Formula & Space group & System & Theory & Result \\
\hline
NdS6Tm3 & P2_1/m & 300 K & r2SCAN & phonon frequency at 50% of cumulative κ_lat (grain size 100 nm) 58 cm-1; phonon frequency at 90% of cumulative κ_lat (grain size 100 nm) 114 cm-1 \\
AlBiO6Rh & P-31c & 600 K & r2SCAN & phonon frequency at 50% of cumulative κ_lat (grain size 100 nm) 83 cm-1; phonon frequency at 90% of cumulative κ_lat (grain size 100 nm) 227 cm-1 \\
O24P6Sn3W & R3 & 300 K & r2SCAN & phonon frequency at 50% of cumulative κ_lat (grain size 100 nm) 66 cm-1 \\
spinel Al2HgS4 & - & 600 K & r2SCAN & phonon frequency at 50% of cumulative κ_lat (grain size 100 nm) 123 cm-1; phonon frequency at 90% of cumulative κ_lat (grain size 100 nm) 243 cm-1 \\
AsCa2OSbSr2 & I4mm & 300 K & r²SCAN+rVV10 & phonon frequency at 50% of cumulative κ_lat (grain size 100 nm) 75 cm-1; phonon frequency at 90% of cumulative κ_lat (grain size 100 nm) 242 cm-1 \\
BeF6KY & P2_1/m & 300 K & r2SCAN & phonon frequency at 90% of cumulative κ_lat (grain size 100 nm) 354 cm-1 \\
Ba3Nb2NiO9 & P-3m1 & 300 K & r²SCAN+U & phonon frequency at 50% of cumulative κ_lat (grain size 100 nm) 89 cm-1; phonon frequency at 90% of cumulative κ_lat (grain size 100 nm) 314 cm-1 \\
AsNSr3 & Pnma & 300 K & r²SCAN+rVV10 & phonon frequency at 50% of cumulative κ_lat (grain size 100 nm) 76 cm-1; phonon frequency at 90% of cumulative κ_lat (grain size 100 nm) 326 cm-1 \\
AgCuO4V & I-4 & 300 K & r2SCAN & phonon frequency at 50% of cumulative κ_lat (grain size 100 nm) 72 cm-1; phonon frequency at 90% of cumulative κ_lat (grain size 100 nm) 236 cm-1 \\
La2O4Sr & Fd-3m & 600 K & r2SCAN & phonon frequency at 50% of cumulative κ_lat (grain size 100 nm) 56 cm-1; phonon frequency at 90% of cumulative κ_lat (grain size 100 nm) 134 cm-1 \\
O6Pt2Sr & P-31m & 300 K & r2SCAN & phonon frequency at 50% of cumulative κ_lat (grain size 100 nm) 70 cm-1; phonon frequency at 90% of cumulative κ_lat (grain size 100 nm) 198 cm-1 \\
Lu2Mn2O7 & Fd-3m & at 600 K & r²SCAN+U & phonon frequency at 50% of cumulative κ_lat (grain size 100 nm) 79 cm-1; phonon frequency at 90% of cumulative κ_lat (grain size 100 nm) 432 cm-1 \\
Ru2O5 & C2/m & at 300 K & r2SCAN & phonon frequency at 50% of cumulative κ_lat (grain size 100 nm) 106 cm-1; phonon frequency at 90% of cumulative κ_lat (grain size 100 nm) 255 cm-1 \\
Ag2MnNiO4 & P2/m & 300 K & r²SCAN+U & phonon frequency at 50% of cumulative κ_lat (grain size 100 nm) 129 cm-1; phonon frequency at 90% of cumulative κ_lat (grain size 100 nm) 287 cm-1 \\
CaNbO7Si2 & C2 & 600 K & r2SCAN & phonon frequency at 50% of cumulative κ_lat (grain size 100 nm) 115 cm-1; phonon frequency at 90% of cumulative κ_lat (grain size 100 nm) 480 cm-1 \\
AlCuSeTe & I2_12_12_1 & 600 K & r2SCAN & phonon frequency at 50% of cumulative κ_lat (grain size 100 nm) 39 cm-1; phonon frequency at 90% of cumulative κ_lat (grain size 100 nm) 82 cm-1 \\
F3OSb & P2_12_12_1 & 300 K & r2SCAN & phonon frequency at 50% of cumulative κ_lat (grain size 100 nm) 47 cm-1; phonon frequency at 90% of cumulative κ_lat (grain size 100 nm) 242 cm-1 \\
InMoO4 & P2_1/c & 600 K & r²SCAN+U & phonon frequency at 50% of cumulative κ_lat (grain size 100 nm) 75 cm-1; phonon frequency at 90% of cumulative κ_lat (grain size 100 nm) 271 cm-1 \\
AgPdF6 & P-1 & at 300 K & r2SCAN & phonon frequency at 50% of cumulative κ_lat (grain size 100 nm) 55 cm-1; phonon frequency at 90% of cumulative κ_lat (grain size 100 nm) 189 cm-1 \\
MgNiO2 & R-3m & 600 K & r²SCAN+U & phonon frequency at 50% of cumulative κ_lat (grain size 100 nm) 178 cm-1; phonon frequency at 90% of cumulative κ_lat (grain size 100 nm) 392 cm-1 \\
Er3BeCrS7 & P63 & at 300 K & r2SCAN & phonon frequency at 50% of cumulative κ_lat (grain size 100 nm) 44 cm-1; phonon frequency at 90% of cumulative κ_lat (grain size 100 nm) 199 cm-1 \\